Simulation summary

## K2PuO4 [I4/mmm]
HSE results
calculated smallest direct gap: 2.77 eV

## C12H24N3O12Tb [R3]
HSE results
remark: 4f levels left out
calculated smallest direct gap: 6.71 eV

## BiFe2SnO6 [P1]
HSE results
calculated smallest direct gap: 2.51 eV
calculated Eg (with SOC): 1.55 eV

## TlAg2PO4 [I222]
HSE results
calculated smallest direct gap: 2.99 eV
calculated Eg (with SOC): 2.69 eV
calculated direct gap Eg,dir with spin-orbit coupling included: 2.89 eV

## MgNiO3 [R-3]
GW (G0W0 from r2SCAN) results
calculated smallest direct gap: 2.63 eV
Z(VBM): 0.67
quasiparticle residue at the bottom of the conduction band: 0.67

## CaIn6Te10 [C2]
HSE results
calculated smallest direct gap: 1.70 eV
calculated Eg (with SOC): 1.52 eV
calculated direct gap Eg,dir with spin-orbit coupling included: 1.52 eV

## Ca5As2OS [Cmc21]
HSE results
calculated smallest direct gap: 1.93 eV
calculated Eg (with SOC): 1.92 eV

## AgCuFeO4 [C2/m]
HSE results
calculated smallest direct gap: 1.17 eV